DFT results

ArHfCl3 (P63/mmc)
functional: r2SCAN+rVV10, from the optical spectrum
plasma frequency ωp of the free electrons: 2.54 eV

Li₂MgPb₃ (P3̄m1)
functional: r2SCAN, from the optical spectrum
plasma frequency ωp of the free electrons: 8.65 eV

Hg₃Se (P4/mmm), wavelength: 633, thickness: 10
functional: r2SCAN, from the optical spectrum
plasma frequency ωp of the free electrons: 5.82 eV

AgTe₃ (Im3̄m)
functional: r2SCAN, from the optical spectrum
plasma frequency ωp of the free electrons: 6.69 eV

Ta₂Si₂N₅ (P6̄m2)
functional: r2SCAN+rVV10, from the optical spectrum
plasma frequency ωp of the free electrons: 2.11 eV

SrI2F (P4/nmm)
functional: r2SCAN, from the optical spectrum
plasma frequency ωp of the free electrons: 4.30 eV

Mg₂Zr₂S₅ (P3̄m1), wavelength: 633, thickness: 10
functional: PBE, from the optical spectrum
plasma frequency ωp of the free electrons: 2.77 eV

YNiSi (Pnma)
functional: r2SCAN, from the optical spectrum
plasma frequency ωp of the free electrons: 3.47 eV

Y₂MgCu₂ (P4/mbm)
functional: r2SCAN, from the optical spectrum
plasma frequency ωp of the free electrons: 3.97 eV

ZnB₂N₂ (P3̄m1)
functional: r2SCAN+rVV10, from the optical spectrum
plasma frequency ωp of the free electrons: 4.03 eV

BaIn2Ga2 (I4/mmm), wavelength: 300, thickness: 10
functional: PBEsol, from the optical spectrum
plasma frequency ωp of the free electrons: 4.01 eV

Mg₂Cu (Pnma), wavelength: 633, thickness: 10
functional: r2SCAN, from the optical spectrum
plasma frequency ωp of the free electrons: 6.80 eV

RuOsSi₂ (Fm3̄m), wavelength: 633, thickness: 10
functional: PBEsol, from the optical spectrum
plasma frequency ωp of the free electrons: 6.10 eV

MoSi (P4/nmm), wavelength: 633, thickness: 10
functional: PBEsol, from the optical spectrum
plasma frequency ωp of the free electrons: 3.76 eV

NaCa₂N (R3̄m)
functional: r2SCAN+rVV10, from the optical spectrum
plasma frequency ωp of the free electrons: 3.73 eV

LiSc4Se5 (I4/m)
functional: r2SCAN+rVV10, from the optical spectrum
plasma frequency ωp of the free electrons: 4.02 eV

LiMgPt₂Sb₂ (R3m)
functional: r2SCAN, from the optical spectrum
plasma frequency ωp of the free electrons: 6.63 eV

Li3Ti2O5 (C2/m), wavelength: 633, thickness: 200
functional: PBEsol, from the optical spectrum
plasma frequency ωp of the free electrons: 2.61 eV

YNiAl (P6̄2m)
functional: r2SCAN, from the optical spectrum
plasma frequency ωp of the free electrons: 4.04 eV

GdFeSi (P4/nmm), wavelength: 633, thickness: 10
functional: r2SCAN, from the optical spectrum
plasma frequency ωp of the free electrons: 3.27 eV

Mg₂Pt₂B (P4/mbm), wavelength: 633, thickness: 10
functional: PBEsol, from the optical spectrum
plasma frequency ωp of the free electrons: 5.44 eV

Li₂ZnIn₂ (R3̄m)
functional: r2SCAN, from the optical spectrum
plasma frequency ωp of the free electrons: 6.25 eV

Cs₆CdC₄₈ (Cmmm), wavelength: 633, thickness: 10
functional: PBEsol, from the optical spectrum
plasma frequency ωp of the free electrons: 3.29 eV

SrCa₂Tl₃ (P4/mmm)
functional: r2SCAN, from the optical spectrum
plasma frequency ωp of the free electrons: 6.03 eV